Computed values

1. FeCoPd2Pt2 (Amm2): r2SCAN V/N 14 Å³ per atom
2. Ca2NiRh4As3 (#115): r2SCAN calcium 3d density of states at the Fermi energy per eV per calcium atom 0.30, nickel 3d density of states at the Fermi energy per eV per nickel atom 0.79, rhodium 4d density of states at the Fermi energy per eV per rhodium atom 0.50, arsenic 4s density of states at the Fermi energy per eV per arsenic atom 0.031, arsenic 4p density of states at the Fermi energy per eV per arsenic atom 0.42
3. Sc3HfZr2 (#59): r2SCAN volume-specific absorption cross-section σ_abs/V of a small sphere in H₂O (400–700 nm) 20 μm²/μm³, volume-specific absorption cross-section σ_abs/V of a small sphere in H₂O (700–1350 nm) 5.0 μm²/μm³
4. Rb2AgHg (#11): r2SCAN interband ε2 at 3 eV 4.2, interband ε2 at 5 eV 1.5
5. Gd3VO7 (#20): r2SCAN shifted to the HSE06 gap n(0) 2.26, electronic dielectric constant 5.11, index of refraction at 589 nm 2.39, zero-frequency electronic birefringence Δn(0) 0.056, birefringence (λ = 589 nm) 0.072, Vd 11
6. MgCN2 (#194), nitrogen vacancy (VN): DD-RSH-CAM (2-/3-) CTL above the VBM 6.15 eV, (2-/3-) CTL below the CBM 0.46 eV
7. ZnPt3O6 (Cmmm): r2SCAN valence-band Fröhlich constant 0.960, binding energy E_pol of a hole polaron 29 meV, hole polaron effective mass 1.1 m0, ⟨ħω_LO⟩ 31 meV
8. Zr3Ti5Si8 (Pm): PET-OMat-S (machine-learned potential) ΔHf -0.8 eV per atom
9. CaSc2Se4 (Cmcm): r2SCAN abs(CQ) for Sc 10.1 MHz, highest Sc NQR frequency 2.14 MHz
10. Co3Ni (#166): r2SCAN shear elastic modulus 103 GPa, elastic modulus 267 GPa, Poisson's ratio σ 0.30, theoretical density 9.15 g/cc, K 219 GPa, universal anisotropy index A^U 1.4
11. cubic Cs2TeCl6 (100) grown on tetragonal Zr3GeO8 (001): r2SCAN+rVV10 ideal work of separation (W_sep) 0.278 J m-2, shortest interatomic distance across the interface 2.96 Å, interface dipole barrier -1.72 eV
12. Ca2LuSbO6 (#12): r2SCAN hole effective mass at 15° from the normal to the bc plane 1.8 m0, hole effective mass along the b axis 1.9 m0, hole effective mass mh* at 15° from [001] 4.8 m0